DFT results

When GaInAg2Se4 (P-3m1, no. 164) is calculated with r2SCAN, the volume of the unit cell is 206.4 Å³, the number of formula units Z is 1 and the volume per atom is 25.80 Å³.
We ran PBEsol on ZnLaSb2 (P4/nmm, no. 129) and found that its volume of the unit cell (Z = 2) is 201.2 Å³.